Calculated properties

At the DFT-r2SCAN level, an isolated Ge impurity in C5HfTi5 (C2/m) shows a dilute heat of solution of Ge of 1.32 eV, a dissolution energy of germanium at saturation of 2.80 eV and a Ge-induced volume change per dopant atom of 13.7 Å³.